Simulation summary

Within r2SCAN+rVV10 with HSE06 band edges, a substitutional O impurity at the Se site (O_Se) in rock salt lead monoselenide (at the chemical potential limit most favorable to the defect) is found to have a ΔH_f (E_F = E_VBM + E_g/2) of 0.91 eV.
Within PET-OMat-S (machine-learned potential), Ti5Mo4Cu in P4/mmm is found to have an elastic stiffness c44 of 0.56 GPa and a Hill-averaged Poisson ratio of 0.471.